Simulation summary

formula & space group & method & result \\
\hline
trigonal La2AsBr2 & P-3m1 & r2SCAN+rVV10 & electrons per atom (filled shells, La 5d) 1.9; electrons per atom (filled shells, La 4f) 0.2; band centre from the Fermi level (filled shells, La 4f) -2.78 eV; electrons per atom (filled shells, As 4s) 1.4; band centre from the Fermi level (filled shells, As 4s) -10.71 eV; electrons per atom (filled shells, As 4p) 3.7 \\
Ba2CaPd4Bi3 & P-4m2 & r2SCAN+rVV10 & electrons per atom (filled shells, Ba 5p) 6.0; band centre from the Fermi level (filled shells, Ba 5p) -13.77 eV; electrons per atom (filled shells, Pd 4d) 9.5; band centre from the Fermi level (filled shells, Pd 4d) -2.90 eV; electrons per atom (filled shells, Bi 6s) 1.8; band centre from the Fermi level (filled shells, Bi 6s) -11.15 eV \\
monoclinic Sr3B2S6 & C2/c & DFT-r2SCAN & electrons per atom (filled shells, B 2p) 2.3; electrons per atom (filled shells, S 3p) 4.9; band centre from the valence band top (filled shells, S 3p) -2.30 eV \\
orthorhombic Ti3Fe4Si4 & Immm & DFT-r2SCAN & electrons per atom (filled shells, Ti 3d) 3.0; band centre from the Fermi level (filled shells, Ti 3d) -2.03 eV; electrons per atom (filled shells, Fe 3d) 6.9; band centre from the Fermi level (filled shells, Fe 3d) -2.54 eV; electrons per atom (filled shells, Si 3p) 3.2; band centre from the Fermi level (filled shells, Si 3p) -3.71 eV \\
Pa3Cu2Si4 & C2/m & DFT-r2SCAN & electrons per atom (filled shells, Pa 6d) 3.3; band centre from the Fermi level (filled shells, Pa 6d) -2.87 eV; electrons per atom (filled shells, Pa 5f) 1.6; band centre from the Fermi level (filled shells, Pa 5f) -1.03 eV; electrons per atom (filled shells, Cu 3d) 9.6; band centre from the Fermi level (filled shells, Cu 3d) -4.19 eV \\
monoclinic GaSi2Te6 & C2/c & r2SCAN+rVV10 & electrons per atom (filled shells, Te 5p) 4.2; band centre from the Fermi level (filled shells, Te 5p) -2.36 eV \\
orthorhombic Y2Cu5Ga3 & Ibam & DFT-r2SCAN & electrons per atom (filled shells, Y 4d) 2.1; band centre from the Fermi level (filled shells, Y 4d) -2.31 eV; electrons per atom (filled shells, Cu 3d) 9.7; band centre from the Fermi level (filled shells, Cu 3d) -3.26 eV; electrons per atom (filled shells, Ga 4s) 1.3; band centre from the Fermi level (filled shells, Ga 4s) -6.72 eV \\
monoclinic RbTiSnCl6 & C2 & r2SCAN+U+rVV10 & electrons per atom (filled shells, Sn 5p) 1.3; electrons per atom (filled shells, Cl 3p) 5.5; band centre from the valence band top (filled shells, Cl 3p) -3.09 eV \\
monoclinic ordered Ge0.5Si0.5 & C2/m & DFT-r2SCAN & electrons per atom (filled shells, Ge 4s) 1.3; band centre from the valence band top (filled shells, Ge 4s) -9.06 eV; electrons per atom (filled shells, Ge 4p) 2.8; band centre from the valence band top (filled shells, Ge 4p) -3.40 eV; electrons per atom (filled shells, Si 3p) 2.7; band centre from the valence band top (filled shells, Si 3p) -3.51 eV \\
tetragonal Ti2Pt2In & P4_2/mnm & DFT-r2SCAN & electrons per atom (filled shells, Ti 3d) 2.8; band centre from the Fermi level (filled shells, Ti 3d) -2.20 eV; electrons per atom (filled shells, Pt 5d) 8.9; band centre from the Fermi level (filled shells, Pt 5d) -4.05 eV; electrons per atom (filled shells, In 5s) 1.2; band centre from the Fermi level (filled shells, In 5s) -6.23 eV \\
monoclinic Ac2MgSnS6 & P2_1/c & DFT-r2SCAN & electrons per atom (filled shells, Ac 6d) 1.7; electrons per atom (filled shells, Ac 5f) 0.5; band centre from the valence band top (filled shells, Ac 5f) -3.07 eV; electrons per atom (filled shells, Sn 5s) 1.1; band centre from the valence band top (filled shells, Sn 5s) -7.86 eV; electrons per atom (filled shells, Sn 5p) 1.9 \\
orthorhombic V3NiP2 & Pmc2_1 & DFT-r2SCAN & electrons per atom (filled shells, V 3d) 4.1; band centre from the Fermi level (filled shells, V 3d) -2.26 eV; electrons per atom (filled shells, Ni 3d) 8.8; band centre from the Fermi level (filled shells, Ni 3d) -2.90 eV; electrons per atom (filled shells, P 3p) 3.8; band centre from the Fermi level (filled shells, P 3p) -5.38 eV \\
rhombohedral YGa3 & R-3m & DFT-r2SCAN & electrons per atom (filled shells, Y 4d) 2.3; band centre from the Fermi level (filled shells, Y 4d) -2.57 eV; electrons per atom (filled shells, Ga 4s) 1.1; band centre from the Fermi level (filled shells, Ga 4s) -6.22 eV; electrons per atom (filled shells, Ga 4p) 2.0; band centre from the Fermi level (filled shells, Ga 4p) -3.42 eV \\
CuCo2(PO4)2 & P-1 & r2SCAN+U & electrons per atom (filled shells, Cu 3d) 9.2; band centre from the valence band top (filled shells, Cu 3d) -2.14 eV; electrons per atom (filled shells, Co 3d) 7.2; band centre from the valence band top (filled shells, Co 3d) -2.59 eV; electrons per atom (filled shells, P 3p) 1.0; band centre from the valence band top (filled shells, P 3p) -6.05 eV \\
Li2MnGeCl6 & R3 & r2SCAN+U & electrons per atom (filled shells, Mn 3d) 5.2; band centre from the valence band top (filled shells, Mn 3d) -3.16 eV; electrons per atom (filled shells, Ge 4s) 2.0; band centre from the valence band top (filled shells, Ge 4s) -5.73 eV; electrons per atom (filled shells, Ge 4p) 1.5; electrons per atom (filled shells, Cl 3p) 5.6 \\
tetragonal Ag4Au4Sb & I4/mmm & DFT-r2SCAN & electrons per atom (filled shells, Ag 4d) 9.9; band centre from the Fermi level (filled shells, Ag 4d) -4.79 eV; electrons per atom (filled shells, Au 5d) 9.8; band centre from the Fermi level (filled shells, Au 5d) -4.41 eV; electrons per atom (filled shells, Sb 5s) 1.8; band centre from the Fermi level (filled shells, Sb 5s) -9.52 eV \\
rhombohedral SrCeAsP & R3m & r2SCAN+rVV10 & electrons per atom (filled shells, Ce 5d) 2.3; electrons per atom (filled shells, Ce 4f) 1.0; band centre from the valence band top (filled shells, Ce 4f) -0.48 eV; electrons per atom (filled shells, As 4s) 1.6; band centre from the valence band top (filled shells, As 4s) -9.21 eV; electrons per atom (filled shells, As 4p) 4.1 \\
LaY3O6 & C2 & DFT-r2SCAN & electrons per atom (filled shells, La 5d) 1.2; band centre from the valence band top (filled shells, La 5d) -1.91 eV; electrons per atom (filled shells, La 4f) 0.2; band centre from the valence band top (filled shells, La 4f) -0.98 eV; electrons per atom (filled shells, Y 4d) 1.2; band centre from the valence band top (filled shells, Y 4d) -1.89 eV \\
monoclinic Cs2AmO2F4 & C2/m & DFT-r2SCAN & electrons per atom (filled shells, Cs 5p) 5.9; band centre from the valence band top (filled shells, Cs 5p) -5.62 eV; electrons per atom (filled shells, Am 6d) 1.4; band centre from the valence band top (filled shells, Am 6d) -3.44 eV; electrons per atom (filled shells, Am 5f) 5.8; band centre from the valence band top (filled shells, Am 5f) -1.53 eV \\
monoclinic Na3Ca2AmO6 & C2/m & DFT-r2SCAN & electrons per atom (filled shells, Am 6d) 1.6; band centre from the valence band top (filled shells, Am 6d) -3.08 eV; electrons per atom (filled shells, Am 5f) 5.8; band centre from the valence band top (filled shells, Am 5f) -1.16 eV; electrons per atom (filled shells, O 2p) 5.0; band centre from the valence band top (filled shells, O 2p) -2.13 eV \\
rhombohedral K2CdZr3S8 & R3m & r2SCAN+rVV10 & electrons per atom (filled shells, K 3p) 6.0; band centre from the valence band top (filled shells, K 3p) -13.25 eV; electrons per atom (filled shells, Cd 4d) 10; band centre from the valence band top (filled shells, Cd 4d) -7.55 eV; electrons per atom (filled shells, Zr 4d) 2.5; electrons per atom (filled shells, S 3p) 4.8 \\
orthorhombic Sc5MgPd6 & Immm & DFT-r2SCAN & electrons per atom (filled shells, Sc 3d) 1.8; band centre from the Fermi level (filled shells, Sc 3d) -2.48 eV; electrons per atom (filled shells, Pd 4d) 9.3; band centre from the Fermi level (filled shells, Pd 4d) -3.64 eV \\
tetragonal YCoC & P4/mmm & DFT-r2SCAN & electrons per atom (filled shells, Y 4d) 2.0; electrons per atom (filled shells, Co 3d) 7.7; band centre from the Fermi level (filled shells, Co 3d) -2.32 eV; electrons per atom (filled shells, C 2p) 3.5; band centre from the Fermi level (filled shells, C 2p) -3.15 eV \\
Zn5Ga4Al & Pmmn & DFT-r2SCAN & electrons per atom (filled shells, Zn 3d) 9.9; band centre from the Fermi level (filled shells, Zn 3d) -7.98 eV; electrons per atom (filled shells, Ga 4s) 1.5; band centre from the Fermi level (filled shells, Ga 4s) -6.08 eV; electrons per atom (filled shells, Ga 4p) 2.6; band centre from the Fermi level (filled shells, Ga 4p) -3.91 eV \\
ErCd & Pm-3m & DFT-r2SCAN & electrons per atom (filled shells, Er 5d) 2.4; band centre from the Fermi level (filled shells, Er 5d) -1.76 eV; electrons per atom (filled shells, Cd 4d) 9.9; band centre from the Fermi level (filled shells, Cd 4d) -9.01 eV \\
tetragonal Mg30ZnVO32 & P4/mmm & r2SCAN+U & electrons per atom (filled shells, Zn 3d) 9.9; band centre from the valence band top (filled shells, Zn 3d) -6.98 eV; electrons per atom (filled shells, V 3d) 3.6; band centre from the valence band top (filled shells, V 3d) -1.07 eV; electrons per atom (filled shells, O 2p) 5.5; band centre from the valence band top (filled shells, O 2p) -4.85 eV \\
trigonal WCrAl & P3m1 & DFT-r2SCAN & electrons per atom (filled shells, W 5d) 5.1; band centre from the Fermi level (filled shells, W 5d) -2.85 eV; electrons per atom (filled shells, Cr 3d) 5.1; band centre from the Fermi level (filled shells, Cr 3d) -2.38 eV; electrons per atom (filled shells, Al 3p) 2.3; band centre from the Fermi level (filled shells, Al 3p) -4.05 eV \\
cubic KBaCoH6 & F-43m & DFT-r2SCAN & electrons per atom (filled shells, H 1s) 1.4; band centre from the valence band top (filled shells, H 1s) -2.34 eV \\
cubic TiVMoAl & F-43m & DFT-r2SCAN & electrons per atom (filled shells, Ti 3d) 2.9; band centre from the Fermi level (filled shells, Ti 3d) -1.94 eV; electrons per atom (filled shells, V 3d) 3.9; band centre from the Fermi level (filled shells, V 3d) -1.78 eV; electrons per atom (filled shells, Mo 4d) 5.4; band centre from the Fermi level (filled shells, Mo 4d) -2.28 eV \\
tetragonal FeAu4 & I4/mmm & DFT-r2SCAN & electrons per atom (filled shells, Fe 3d) 6.6; band centre from the Fermi level (filled shells, Fe 3d) -3.33 eV; electrons per atom (filled shells, Au 5d) 9.7; band centre from the Fermi level (filled shells, Au 5d) -4.51 eV \\
monoclinic FeNi & C2/m & DFT-r2SCAN & electrons per atom (filled shells, Fe 3d) 6.7; band centre from the Fermi level (filled shells, Fe 3d) -2.96 eV; electrons per atom (filled shells, Ni 3d) 8.8; band centre from the Fermi level (filled shells, Ni 3d) -2.36 eV \\
Nb4InC2P & P-6m2 & DFT-r2SCAN & electrons per atom (filled shells, Nb 4d) 4.1; band centre from the Fermi level (filled shells, Nb 4d) -3.51 eV; electrons per atom (filled shells, In 5s) 1.1; band centre from the Fermi level (filled shells, In 5s) -5.96 eV; electrons per atom (filled shells, In 5p) 2.1; band centre from the Fermi level (filled shells, In 5p) -3.19 eV \\